Computed values

TiAu<sub>9</sub> (C2/m, no. 12)
functional: PET-OMat-S (machine-learned potential)
remark: without LO-TO splitting
maximum zone-center phonon frequency (no LO-TO splitting): 188 cm-1

InGa<sub>7</sub>Se<sub>6</sub>S<sub>2</sub> (P3m1, no. 156)
functional: r2SCAN+D3(BJ)
remark: without LO-TO splitting
maximum zone-center phonon frequency (no LO-TO splitting): 329 cm-1

Ba<sub>2</sub>AgAu<sub>4</sub>Sb<sub>3</sub> (P-4m2, no. 115)
functional: DFT-r2SCAN
remark: without LO-TO splitting
maximum zone-center phonon frequency (no LO-TO splitting): 157 cm-1

K4NiP2S8 (P-1)
functional: DFT-r2SCAN
remark: without LO-TO splitting
maximum zone-center phonon frequency (no LO-TO splitting): 593 cm-1

K<sub>2</sub>AgYb<sub>3</sub>S<sub>6</sub> (C2/m, no. 12)
functional: SevenNet-l3i5 (machine-learned potential)
remark: doubtful: it relaxed to a cell whose proportions differ from the given one's by over 8%; without LO-TO splitting
maximum zone-center phonon frequency (no LO-TO splitting): 242 cm-1

Sr<sub>5</sub>Al<sub>9</sub> (R-3m, no. 166)
functional: DFT-r2SCAN
remark: without LO-TO splitting
maximum zone-center phonon frequency (no LO-TO splitting): 329 cm-1

Sn<sub>3</sub>Ge<sub>11</sub> (R3m, no. 160)
functional: DFT-r2SCAN
remark: without LO-TO splitting
maximum zone-center phonon frequency (no LO-TO splitting): 281 cm-1

ordered GeS<sub>0.8</sub>Se<sub>0.2</sub> (I4/m, no. 87)
functional: PET-OMat-S (machine-learned potential)
remark: without LO-TO splitting
maximum zone-center phonon frequency (no LO-TO splitting): 202 cm-1

CdYAl (P63/mmc)
functional: DFT-HSE06
remark: without LO-TO splitting
maximum zone-center phonon frequency (no LO-TO splitting): 281 cm-1

ScGeSbSe<sub>4</sub> (R3m, no. 160)
functional: r2SCAN+rVV10
remark: without LO-TO splitting
maximum zone-center phonon frequency (no LO-TO splitting): 281 cm-1

CsBa<sub>2</sub>SiO<sub>4</sub>F (I4/mcm, no. 140)
functional: DFT-r2SCAN
remark: without LO-TO splitting
maximum zone-center phonon frequency (no LO-TO splitting): 879 cm-1

Ba<sub>2</sub>EuCaMg<sub>2</sub> (I4/mmm, no. 139)
functional: MACE-MPA-0 (machine-learned potential)
remark: not the ground state; without LO-TO splitting
maximum zone-center phonon frequency (no LO-TO splitting): 153 cm-1

B2 LaMg (Pm-3m)
functional: DFT-r2SCAN
remark: without LO-TO splitting
maximum zone-center phonon frequency (no LO-TO splitting): 200 cm-1

BaGeN<sub>2</sub> (Cmce, no. 64)
functional: DFT-r2SCAN
remark: without LO-TO splitting
maximum zone-center phonon frequency (no LO-TO splitting): 882 cm-1

Ta<sub>3</sub>Hg (Pm-3n, no. 223)
functional: vdW-DF-cx
remark: without LO-TO splitting
maximum zone-center phonon frequency (no LO-TO splitting): 209 cm-1

Co<sub>4</sub>N (Pm-3m, no. 221), +3% biaxial strain in the (111) plane
functional: DFT-PBEsol
remark: without LO-TO splitting
maximum zone-center phonon frequency (no LO-TO splitting): 620 cm-1

Ba<sub>2</sub>ZnMoN<sub>4</sub> (Pmmn, no. 59)
functional: DFT-r2SCAN
remark: without LO-TO splitting
maximum zone-center phonon frequency (no LO-TO splitting): 913 cm-1

Ba<sub>2</sub>IrZnN (P4/mmm, no. 123)
functional: rev-vdW-DF2
remark: without LO-TO splitting
maximum zone-center phonon frequency (no LO-TO splitting): 784 cm-1

YScGa<sub>2</sub>N<sub>4</sub> (R3m, no. 160)
functional: SevenNet-l3i5 (machine-learned potential)
remark: without LO-TO splitting
maximum zone-center phonon frequency (no LO-TO splitting): 628 cm-1

Al<sub>3</sub>As<sub>2</sub>Sb (I-4m2, no. 119)
functional: DFT-r2SCAN
remark: without LO-TO splitting
maximum zone-center phonon frequency (no LO-TO splitting): 375 cm-1

BaRuIrO<sub>6</sub> (P312, no. 149)
functional: DFT-r2SCAN
remark: without LO-TO splitting
maximum zone-center phonon frequency (no LO-TO splitting): 664 cm-1

AuIn<sub>2</sub> (I4/mcm, no. 140)
functional: DFT-PBEsol
remark: without LO-TO splitting
maximum zone-center phonon frequency (no LO-TO splitting): 153 cm-1

K<sub>4</sub>Na<sub>2</sub>TeO<sub>6</sub> (P2<sub>1</sub>/c, no. 14)
functional: DFT-r2SCAN
remark: without LO-TO splitting
maximum zone-center phonon frequency (no LO-TO splitting): 622 cm-1

12R-Rb2LiFeF6 (R-3m)
functional: r2SCAN+U
remark: without LO-TO splitting
maximum zone-center phonon frequency (no LO-TO splitting): 550 cm-1

ordered Sr<sub>0.5</sub>Ca<sub>0.5</sub>S<sub>3</sub> (C2, no. 5)
functional: DFT-r2SCAN
remark: has imaginary modes; without LO-TO splitting
maximum zone-center phonon frequency (no LO-TO splitting): 489 cm-1

Ti<sub>6</sub>Sn<sub>2</sub>O (P-3m1, no. 164)
functional: DFT-PBEsol
remark: without LO-TO splitting
maximum zone-center phonon frequency (no LO-TO splitting): 510 cm-1

VNi (Cmmm, no. 65)
functional: DFT-PBEsol
remark: without LO-TO splitting
maximum zone-center phonon frequency (no LO-TO splitting): 308 cm-1

Hg<sub>3</sub>SSe<sub>2</sub> (P3m1, no. 156), -0.8% uniaxial strain along [11-20]
functional: DFT-r2SCAN
remark: without LO-TO splitting
maximum zone-center phonon frequency (no LO-TO splitting): 265 cm-1

Be<sub>2</sub>Cd<sub>2</sub>Se<sub>3</sub>Te (Pm, no. 6)
functional: DFT-r2SCAN
remark: without LO-TO splitting
maximum zone-center phonon frequency (no LO-TO splitting): 486 cm-1

Cd<sub>2</sub>FeGeO<sub>4</sub> (P1, no. 1)
functional: r2SCAN+U
remark: without LO-TO splitting
maximum zone-center phonon frequency (no LO-TO splitting): 723 cm-1

ZrSn2O6 (P-31m)
functional: DFT-r2SCAN
remark: without LO-TO splitting
maximum zone-center phonon frequency (no LO-TO splitting): 715 cm-1

CaPtWO<sub>6</sub> (P312, no. 149)
functional: PET-OMAD-S (machine-learned potential)
remark: without LO-TO splitting
maximum zone-center phonon frequency (no LO-TO splitting): 743 cm-1